We ran r2SCAN+SOC on electrons in rucklidgeite (PbBi2Te4) (R-3m) (remark: The undoped crystal's own electrons and holes change the coefficient by 10 μV/K or more up to 10¹⁸ per cm³ at 300 K, up to 10¹⁹ at 600 K and up to 10²⁰ at 900 K, and the second set's often at heavier doping and lower temperature too. Those values, of which some even have their sign reversed, hang on the gap, and on giving electrons and holes the same relaxation time. r2SCAN usually makes a gap too narrow. HSE06 gives these bands a gap of 0.11 eV) and found that its (S²σ/τ)_max at T = 300 K is 11 ×10¹⁰ W/(m K² s).
We ran r2SCAN+SOC on electron carriers in zincblende silicon carbide and found that its (S²σ/τ)_max at T = 300 K is 7.8 ×10¹⁰ W/(m K² s), its (S²σ/τ)_max at T = 600 K is 21 ×10¹⁰ W/(m K² s) and its (S²σ/τ)_max at T = 900 K is 39 ×10¹⁰ W/(m K² s).
When electrons in CsYbBr3 (Pm-3m) is calculated with HSE06+SOC, the (S²σ/τ)_max at T = 300 K is 2.4 ×10¹⁰ W/(m K² s), the (S²σ/τ)_max at T = 600 K is 7.7 ×10¹⁰ W/(m K² s) and the (S²σ/τ)_max at T = 900 K is 21 ×10¹⁰ W/(m K² s).
We ran r2SCAN+SOC on electron carriers in thortveitite-type scandium pyrogermanate and found that its (S²σ/τ)_max at T = 300 K is 8.4 ×10¹⁰ W/(m K² s), its (S²σ/τ)_max at T = 600 K is 23 ×10¹⁰ W/(m K² s) and its (S²σ/τ)_max at T = 900 K is 33 ×10¹⁰ W/(m K² s).
We ran HSE06+SOC on hole carriers in monoclinic CuSScSe (C2/m) and found that its (S²σ/τ)_max at T = 300 K is 9.5 ×10¹⁰ W/(m K² s), its (S²σ/τ)_max at T = 600 K is 31 ×10¹⁰ W/(m K² s) and its (S²σ/τ)_max at T = 900 K is 57 ×10¹⁰ W/(m K² s).
When hole carriers in trigonal Ba₃CaGe₂O₈ (P3̄m1) is calculated with r2SCAN+SOC (remark: The holes are so heavy that they may hop rather than move in bands, which the calculation assumes), the (S²σ/τ)_max at T = 300 K is 12 ×10¹⁰ W/(m K² s), the (S²σ/τ)_max at T = 600 K is 19 ×10¹⁰ W/(m K² s) and the (S²σ/τ)_max at T = 900 K is 25 ×10¹⁰ W/(m K² s).
When hole carriers in monoclinic lithium indium diphosphate (LiInP₂O₇) (P2₁) is calculated with r2SCAN+SOC (remark: The holes are so heavy that they may hop rather than move in bands, which the calculation assumes), the (S²σ/τ)_max at T = 300 K is 6.7 ×10¹⁰ W/(m K² s), the (S²σ/τ)_max at T = 600 K is 5.2 ×10¹⁰ W/(m K² s) and the (S²σ/τ)_max at T = 900 K is 5.1 ×10¹⁰ W/(m K² s).
When electron carriers in rhombohedral AgRhSe₂ (R3̄m) is calculated with r2SCAN+SOC (remark: The undoped crystal's own electrons and holes change the coefficient by 10 μV/K or more up to 10¹⁹ per cm³ at 600 K and up to 10²⁰ at 900 K, and the second set's often at heavier doping and lower temperature too. Those values hang on the gap, and on giving electrons and holes the same relaxation time. r2SCAN usually makes a gap too narrow. HSE06 gives these bands a gap of 0.70 eV), the largest ratio of power factor to scattering time at 900 K with a thermopower of at least 100 μV/K in magnitude is 68 ×10¹⁰ W/(m K² s).
We ran HSE06+SOC on electrons in CuAu-ordered InAlAs2 (P-4m2) and found that its (S²σ/τ)_max at T = 300 K is 3.7 ×10¹⁰ W/(m K² s), its (S²σ/τ)_max at T = 600 K is 18 ×10¹⁰ W/(m K² s) and its (S²σ/τ)_max at T = 900 K is 46 ×10¹⁰ W/(m K² s).
We ran HSE06+SOC on hole carriers in monoclinic BaFS (C2/m) and found that its (S²σ/τ)_max at T = 300 K is 19 ×10¹⁰ W/(m K² s), its (S²σ/τ)_max at T = 600 K is 26 ×10¹⁰ W/(m K² s) and its (S²σ/τ)_max at T = 900 K is 27 ×10¹⁰ W/(m K² s).
When electron carriers in monoclinic BaHfO₆SrZr (P2₁) is calculated with HSE06+SOC, the (S²σ/τ)_max at T = 300 K is 10 ×10¹⁰ W/(m K² s), the (S²σ/τ)_max at T = 600 K is 35 ×10¹⁰ W/(m K² s) and the (S²σ/τ)_max at T = 900 K is 68 ×10¹⁰ W/(m K² s).
When electrons in α'-Sr2SiO4 (Pnma) is calculated with HSE06+SOC, the (S²σ/τ)_max at T = 600 K is 7.5 ×10¹⁰ W/(m K² s) and the (S²σ/τ)_max at T = 900 K is 14 ×10¹⁰ W/(m K² s).